Computed values

Crystal & Symmetry & Case & Theory & Remark & Result \\
\hline
C12H16Br2 & P21/c & - & r²SCAN+rVV10 & - & hole eff. mass (b direction) 1.3 m₀; hole eff. mass (2° from bc-plane normal) 3.4 m₀ \\
Ba3 Nb2 O9 Zn1 & P$\bar{3}$m1, #164 & (10$\bar{1}$0) surface plane, top layer half a layer of BaZnO, then 2 O, from the bulk band edges & r2SCAN & - & surface EA 1.86 eV \\
O1 Se2 Tl6 & P$\bar{3}$m1, #164 & - & MS2 & - & CBM effective mass 0.19 m₀ \\
K1 Po2 Sb1 & C2/c, #15 & - & r²SCAN shifted to the HSE06 gap+SOC & - & calculated blueshift of the absorption onset from the bandgap 0.18 eV; energy at which direct absorption first reaches 10 per micrometre 1.20 eV; α at 589 nm (direct transitions only) 47 per μm; η$_{max}$ of an ideal 0.5 μm thick solar cell (direct transitions only) 16.1 % \\
Au2 O7 Se2 & Pba2, #32 & oxygen-site fluorine (FO), Wyckoff 2a, (x, y, z) = (0, 0, 0.69), μ$_{i}$ fixed by the compound's decomposition products & r²SCAN+rVV10 with HSE06 band edges & further charges may be stable & charge-state +1 formation energy (E$_{F}$ at the VB maximum) -0.94 eV; charge-state 0 formation energy (E$_{F}$ at the VB maximum) 0.70 eV; charge-state -1 formation energy (E$_{F}$ at the VB maximum) 3.07 eV \\
Ca1 La1 Mn1 Nb1 O6 & Pc, #7 & - & r²SCAN+U & - & elastic shear modulus 65 GPa; Young modulus 171 GPa \\
C$_{7}$H$_{13}$ClOPdS & P$\bar{1}$, #2 & - & r²SCAN+SOC & - & valence-band spin splitting Δ$_{v}$ 0.00 meV; valence-band spin-splitting constant 0.00 eV Å; conduction band spin-splitting energy 0.00 meV; conduction-band spin-splitting constant α 0.00 eV Å \\
Zn4HgSeTe4 & I-4 & - & r2SCAN & - & hole effective mass (harmonic mean over directions) 0.218 m₀ \\
Cs1 H2 O2 P1 & Pnma, #62 & hole carriers & r²SCAN+SOC & The holes are so heavy that they may hop rather than move in bands, which the calculation assumes & thermoelectric power (TEP) at 900 K with doping of 1e+18 per cubic centimetre 825 uV/K; thermoelectric power (TEP) at 900 K with doping of 1e+19 per cubic centimetre 626 uV/K; thermoelectric power (TEP) at 900 K with doping of 1e+20 per cubic centimetre 428 uV/K; thermoelectric power (TEP) at 900 K with doping of 1e+21 per cubic centimetre 227 uV/K \\
Eu3 Ga1 P3 & Cmce, #64 & - & r²SCAN+rVV10 & - & interband ε$_{2}$ averaged over 800–2500 nm 9.7 \\
ordered Mg$_{0.5}$Hg$_{0.5}$Se$_{0.75}$Te$_{0.25}$ & P3m1, #156 & (0001)-plane biaxial strain: -1% & HSEsol & - & calculated lowest direct band-gap energy E$_{dir}$ 0.798 eV; strain energy E$_{s}$ 1.163 meV per atom; average of the two in-plane principal stresses (tension taken as positive) -0.844 GPa \\
Ta1 Te3 & P2$_{1}$/m, #11 & - & r²SCAN+rVV10 & - & total DOS at the Fermi energy calculated with SOC 0.18 per eV per atom \\